DFT results

compound; space group; case; theory; result; experiment
WS₂; -; 2D slab, under an in-plane biaxial strain of -0.5%; DFT-r2SCAN; electron affinity 3.89 eV; -
Zr4W3Re5; R-3m; (0001) surface; DFT-PBEsol; surface energy 3.10 J/m²; -
Cu₃K₂Ge₅O₁₄; P-1; -; DFT-r2SCAN; "electron density of states mass 5.3 m_e; effective density of conduction states at 300 K 3.1e+20 per cm³; distance to the next conduction band of its spin 0.13 eV; hole mass 34 m_e; hole density of states mass 13 m_e; effective density of valence states at 300 K 1.2e+21 per cm³"; -
RuRhBaO₆; P312; (10-10) surface, top layer a half layer of BaO₂, then Ru and, on the other side, top layer a half layer of BaO₂, then Rh; DFT-r2SCAN; "mean surface energy 0.98 J/m²; mean tensile surface stress averaged over directions -0.2 N/m"; -
K3NiO2; P42/mnm; -; DFT-r2SCAN; bulk modulus 34 GPa; -
TcNa₅O₆; C2/m; -; DFT-r2SCAN; "electron density of states mass 3.4 m_e; effective density of conduction states at 300 K 1.6e+20 per cm³; distance to the next conduction band 0.16 eV; hole mass 17 m_e; hole density of states mass 31 m_e; effective density of valence states at 300 K 4.3e+21 per cm³"; -
Ga₃Pt; Cmcm; -; DFT-r2SCAN; states at the Fermi level 0.24 per eV per atom; -
MnSr₂F₆; P4₂/mnm; -; DFT-HSE06; calculated band gap 5.05 eV; -
Gd₅As₂O₁₀Br; C2/m; -; DFT-r2SCAN; "energy above hull 0.0 meV/atom; cohesive energy 6.13 eV/atom; density 7.16 g/cm³"; -
Ta₂Ni₄O₉; P-3c1; -; r2SCAN+U; "mean on site force constant (Ni) 184 N/m; mean on site force constant (Ta) 525 N/m; mean on site force constant (O) 224 N/m"; -
KCNSe; P2₁/c; Cs substitutional on K, substitution level 1/8; B1WC; "calculated widest gap near the Fermi level 4.798 eV; calculated gap between filled and empty levels 4.798 eV"; -
C₂H₁₂ClNNa₂O₈P₂; P2₁/m; -; r2SCAN+rVV10; electron effective mass 0.72 electron masses; -
Y₅P₄S; I4/m; -; DFT-r2SCAN; formation energy -2.01 eV per atom; -
CaBa₃Si₂; Ibam; T = 300 K; DFT-r2SCAN; "frequency below which heat is carried (50%) 33 cm-1; frequency below which heat is carried (90%) 139 cm-1"; -
CrCoAs; Pnma; -; DFT-r2SCAN; "states at the Fermi level per eV per atom of its element (Cr 3d) 0.49; states at the Fermi level per eV per atom of its element (Co 3d) 0.33; states at the Fermi level per eV per atom of its element (As 4s) 0.028; states at the Fermi level per eV per atom of its element (As 4p) 0.17"; -
Ir₅VTi₄; Pmmm; -; DFT-r2SCAN; calculated band gap 0.00 eV; -
Ba2TbSbO6; Fm-3m; -; DFT-r2SCAN; "mean Bader charge (Ba) 1.59 e; mean Bader charge (Tb) 2.17 e; mean Bader charge (Sb) 3.05 e; mean Bader charge (O) -1.40 e"; -
ZrHf₂N₄; Cmcm; T = 600 K; DFT-r2SCAN; "lattice thermal conductivity 5.9 W/(m K); isotopically pure lattice thermal conductivity 5.9 W/(m K); lattice thermal conductivity in 100 nm grains 4.9 W/(m K); lattice thermal diffusivity 1.8 mm²/s; isochoric heat capacity 3.20 MJ/(m³ K); heat capacity weighted anharmonic linewidth percent of frequency 3.9"; -
RuLaGeSi₂; I4mm; -; DFT-r2SCAN; "colour CIELAB (L*) 78; colour CIELAB (a*) 3; colour CIELAB (b*) 3; colour CIELAB (C*) 4"; -
MgSe; R3m; -; DFT-HSE06; "calculated least direct gap 3.68 eV; calculated band gap with spin-orbit coupling 3.55 eV; calculated least direct gap with spin-orbit coupling 3.55 eV"; MgSe (zinc blende, F-43m): band gap 4.05 eV (300 K)
WO₃; P-42₁m; (001) in-plane biaxial strain of +0.75%; DFT-PBEsol; "energy relative to the unstrained cell 0.887 meV/atom; mean in-plane stress, positive in tension 1.198 GPa"; -
Co₂FeB; Pnma; (121) surface; DFT-r2SCAN; work function 4.77 eV; -
Sr2GeO4; P21/c; La on Sr's site, site 4e at 0.02 0.0 0.3, in the growth that favours it most; r2SCAN with HSE06 band edges; formation energy with Fermi level in mid gap -0.54 eV; -
CuLaBaSe₃; Cmcm; electron transport; HSE06 + spin-orbit coupling; "Seebeck coefficient at 300 K (doping 1e+18 per cm³) -422 μV/K; Seebeck coefficient at 300 K (doping 1e+19 per cm³) -230 μV/K; Seebeck coefficient at 300 K (doping 1e+20 per cm³) -78 μV/K"; -